Within r²SCAN, Ir-193 Mossbauer data on Ge₄Ir₃Ni (space group Pm) is found to have an average isomer shift relative to Ir metal of -0.56 mm/s. Within r²SCAN, Ir-193 Mossbauer data on Ga₃Ir₄La₂Sb (space group P4̄m2) is found to have an average isomer shift relative to Ir metal of 0.31 mm/s.